DFT results

Ba$_{8}$In$_{8}$O$_{19}$ in Cm, No. 8, V$_{Ba}$ center, site 4b at 0.02 0.36 0.99, in the growth that favours it most by r²SCAN with HSE06 band edges (remark: further charges may be stable) → formation energy with Fermi level at valence band top (charge 0) 4.42 eV, formation energy with Fermi level at valence band top (charge -1) 5.96 eV, formation energy with Fermi level at valence band top (charge -2) 6.87 eV
Se$_{2}$S in C2, No. 5, V$_{Se}$ center, in the growth that favours it most by r²SCAN+rVV10 with HSE06 band edges (remark: From another starting structure this defect rearranged the whole cell, so a lower form exists, its energies are upper limits, and its levels may be wrong) → formation energy with Fermi level at valence band top (charge +2) 1.38 eV, formation energy with Fermi level at valence band top (charge +1) 1.12 eV, formation energy with Fermi level at valence band top (charge 0) 1.36 eV, formation energy with Fermi level at valence band top (charge -1) 2.14 eV, formation energy with Fermi level at valence band top (charge -2) 3.53 eV